We ran HSE06 on a nearest-neighbor Al_{Hf}–Al_{Hf} pair in monoclinic hafnia and found that its metastable ε(0/+) − Ev is 0.22 eV, its metastable donor ionization energy (0/+) is 5.46 eV, its metastable acceptor ionization energy (-/0) is 2.37 eV, its metastable Ec − ε(-/0) is 3.32 eV, its metastable ε(2-/-) − Ev is 1.18 eV and its metastable Ec − ε(2-/-) is 4.50 eV.
When Sr on Hf's site next to interstitial H in HfZrO4 (Pc) (an ordered alloy) is calculated with HSE06 (remark: the host may rearrange around Sr_Hf–H_i(+1)), the metastable ε(0/+) − Ev is 1.31 eV and the metastable donor ionization energy (0/+) is 4.28 eV.
We ran r2SCAN on a nearest-neighbor N_{O}–C_{O} pair in bixbyite indium(III) oxide (No. 206) (remark: C_O–N_O(+5) may not be converged) and found that its metastable ε(4+/5+) − Ev is 0.62 eV.
When F on O's site in alpha-quartz GeO2 (P3121) is calculated with PBE0, the metastable ε(0/+) − Ev is 5.09 eV and the metastable acceptor ionization energy (-/0) is 4.19 eV.
When a nearest-neighbor Y_{Al}–Cl_{O} pair in corundum (aluminum oxide) is calculated with HSE06 (remark: the host may rearrange around Cl_O–Y_Al(-1)), the metastable acceptor ionization energy (-/0) is 7.82 eV and the metastable Ec − ε(-/0) is 0.29 eV.
We ran HSE06 on a nearest-neighbor Vac_{O}–F_{O} pair in sinoite (disilicon dinitride oxide) and found that its metastable acceptor ionization energy (-/0) is 2.90 eV and its metastable Ec − ε(-/0) is 3.71 eV.
When a nearest-neighbor K_{i}–Zr_{Si} pair in α-quartz silicon dioxide is calculated with HSE06 (remark: the host may rearrange around Zr_Si–K_i(-1); Zr_Si–K_i(-1) may not be converged), the metastable acceptor ionization energy (-/0) is 6.41 eV and the metastable Ec − ε(-/0) is 1.37 eV.
We ran r2SCAN on a nearest-neighbor Vac_{O}–Si_{Zr} pair in monoclinic zirconium dioxide (No. 14) and found that its metastable ε(+/2+) − Ev is 3.41 eV and its metastable ε(0/+) − Ev is 3.24 eV.
When a nearest-neighbor Li_{i}–N_{O} pair in zinc(II) oxide is calculated with HSE06 (remark: N_O–Li_i(+4) may not be converged), the metastable ε(3+/4+) − Ev is 0.29 eV and the metastable Ec − ε(3+/4+) is 2.24 eV.
We ran r2SCAN on P on Si's site next to interstitial H in HfSiO4 (I41/amd) (remark: the host may rearrange around P_Si–H_i(-6); some electrons of P_Si–H_i(-6) may be the host's own; P_Si–H_i(-6) may not be converged) and found that its metastable ε(6-/5-) − Ev is 5.29 eV.
We ran HSE06 on a nearest-neighbor Te_{P}–S_{P} pair in gallium(III) phosphide (remark: the host may rearrange around S_P–Te_P(0)) and found that its metastable ε(0/+) − Ev is 1.40 eV and its metastable donor ionization energy (0/+) is 0.84 eV.
We ran r2SCAN on a nearest-neighbor H_{i}–Sn_{In} pair in indium(III) phosphide and found that its metastable ε(+/2+) − Ev is 0.72 eV and its metastable ε(0/+) − Ev is 0.25 eV.